{"compound": "MoHfSi", "space_group": "#62", "method": "r2SCAN", "thermal pressure slope ∂P_th/∂T along a at 300 K [MPa/K]": 3.7, "∂P_b/∂T at constant strain at 300 K [MPa/K]": 3.5, "thermal pressure slope ∂P_th/∂T along c at 300 K [MPa/K]": 3.5}
{"compound": "FeLaGe3", "space_group": "#107", "method": "r2SCAN", "thermal pressure slope ∂P_th/∂T along a at 300 K [MPa/K]": 3.6, "∂P_b/∂T at constant strain at 300 K [MPa/K]": 3.6, "thermal pressure slope ∂P_th/∂T along c at 300 K [MPa/K]": 3.0}